crystal & symmetry & theory & mass density [g cm⁻³] & cohesive energy (E$_{coh}$) [eV/atom] & DOS at the Fermi level [per eV per atom] \\
\hline
intermetallic Li$_2$PdSn & F$\bar{4}$3m & DFT (r2SCAN) & 6.24 & 3.22 & 0.33 \\